Calculated properties

CuC₁₀N₂H₈Br₄ [P1̄, #2] / r2SCAN+rVV10 / unit cell volume (25 atoms): 337.8 Å³
N2S3O [Cc] / r2SCAN+D4 / volume of the conventional unit cell (Z = 4): 442.6 Å³ / volume per atom: 18.44 Å³
Sn4GeSi3 [P3m1] / r2SCAN / unit-cell volume: 219.3 Å³ / number of atoms in the cell: 8
Y₅CoAu₄ [P4/mmm, #123] / r2SCAN / cell volume (10 atoms): 224.1 Å³
HgSnS2 [P4/mmm] / r2SCAN+rVV10 / cell volume (Z = 1): 88.50 Å³ / volume per atom: 22.13 Å³
NaAcO₂ [R3̄m, #166] / r2SCAN / cell volume V (hexagonal axes, Z = 3): 210.5 Å³
Sc₂Mg₃Al₃ [Pm, #6] / r2SCAN / cell volume V: 156.0 Å³ / number of atoms in the cell: 8 / volume per atom: 19.50 Å³
A-type holmium sesquioxide / r2SCAN / cell volume: 66.20 Å³ / number of atoms in the cell: 5
tungstia [P4̄2₁m, #113] / SG4 / unit cell volume (16 atoms): 223.5 Å³
Fe₂CoNi [F222, #22] / r2SCAN / cell volume V (16 atoms): 180.6 Å³
AgHg2InTe3Se [Cm] / LC-ωPBE / volume of the conventional unit cell (16 atoms): 502.7 Å³
MoAu₆Al [P4/mmm, #123] / PBEsol (remark: not the ground state) / cell volume V (8 atoms): 133.7 Å³ / volume per atom: 16.71 Å³
Ta5W4Pt [P4/mmm] / PET-OMat-S (machine-learned potential) / unit cell volume (10 atoms): 170.8 Å³
Na₄Be₄AsP₃ [Imm2, #44] / HSE12 / unit cell volume: 418.9 Å³ / number of formula units Z: 2
Hg₆S₅Se [P3m1, #156] / PBEsol / conventional cell volume: 313.0 Å³ / number of formula units Z: 1 / volume per atom: 26.08 Å³
PtZnAgSb [F-43m] / HISS+SOC / unit cell volume: 284.1 Å³ / number of formula units Z: 4
MgInNO [Pmc2₁, #26] / r2SCAN / cell volume V (Z = 2): 111.4 Å³ / volume per atom: 13.92 Å³
C6H4F8N2O6 [P-1] / HSE06+D3 / cell volume (26 atoms): 279.7 Å³ / volume per atom: 10.76 Å³
Lu₃Pt₅Al₆ [I4/mmm, #139] / r2SCAN / unit cell volume: 493.6 Å³ / number of atoms in the cell: 28
rubidium hexachloroplumbate(IV) [Fm3̄m, #225] / SevenNet-0 (machine-learned potential) / volume of the unit cell (36 atoms): 1177 Å³ / volume per atom: 32.70 Å³
CaCd₂Zn₂S₅ [R3m, #160] / r2SCAN / cell volume V (hexagonal axes): 718.1 Å³ / number of atoms in the cell: 30 / volume per atom: 23.94 Å³
BGSe [Pc, #7] / HSE06 / unit cell volume (24 atoms): 650.4 Å³
NaLiAu [Pnma, #62] / r2SCAN / cell volume (12 atoms): 245.8 Å³
BaSrAg₂In₂ [P3̄m1, #164] / r2SCAN / unit cell volume: 183.7 Å³ / number of formula units Z: 1